Simulation summary

| crystal | space group | method | result |
|---|---|---|---|
| AgGa5Al6 intermetallic | C2/m | DFT-r2SCAN | states at the Fermi level per eV per atom of its element (Ag 4d) 0.080; states at the Fermi level per eV per atom of its element (Ga 4s) 0.12; states at the Fermi level per eV per atom of its element (Ga 4p) 0.23; states at the Fermi level per eV per atom of its element (Al 3p) 0.21 |
| bismuth antimonide BiSb9 | Cm | r²SCAN+rVV10 | states at the Fermi level per eV per atom of its element (Bi 6s) 0.006; states at the Fermi level per eV per atom of its element (Bi 6p) 0.037; states at the Fermi level per eV per atom of its element (Sb 5s) 0.007; states at the Fermi level per eV per atom of its element (Sb 5p) 0.029 |
| Mg4Pt5Cu intermetallic | P4/mmm | DFT-r2SCAN | states at the Fermi level per eV per atom of its element (Pt 5d) 0.20; states at the Fermi level per eV per atom of its element (Cu 3d) 0.21 |
| Sn4Sb2P | R-3m | r²SCAN+rVV10 | states at the Fermi level per eV per atom of its element (Sn 5s) 0.097; states at the Fermi level per eV per atom of its element (Sn 5p) 0.17; states at the Fermi level per eV per atom of its element (Sb 5s) 0.019; states at the Fermi level per eV per atom of its element (Sb 5p) 0.31; states at the Fermi level per eV per atom of its element (P 3p) 0.27 |
| Sr2AgAu3 intermetallic | Cm | DFT-r2SCAN | states at the Fermi level per eV per atom of its element (Sr 4d) 0.32; states at the Fermi level per eV per atom of its element (Ag 4d) 0.023; states at the Fermi level per eV per atom of its element (Au 5d) 0.038 |
| ErTi2Ga4 intermetallic | I4/mmm | DFT-r2SCAN | states at the Fermi level per eV per atom of its element (Er 5d) 0.44; states at the Fermi level per eV per atom of its element (Ti 3d) 1.06; states at the Fermi level per eV per atom of its element (Ga 4s) 0.017; states at the Fermi level per eV per atom of its element (Ga 4p) 0.19 |
| AuIn intermetallic | Cmcm | DFT-r2SCAN | states at the Fermi level per eV per atom of its element (Au 5d) 0.066; states at the Fermi level per eV per atom of its element (In 5s) 0.11; states at the Fermi level per eV per atom of its element (In 5p) 0.31 |
| CaMgAgGa2 intermetallic | I-4m2 | DFT-r2SCAN | states at the Fermi level per eV per atom of its element (Ca 3d) 0.41; states at the Fermi level per eV per atom of its element (Ag 4d) 0.079; states at the Fermi level per eV per atom of its element (Ga 4s) 0.042; states at the Fermi level per eV per atom of its element (Ga 4p) 0.83 |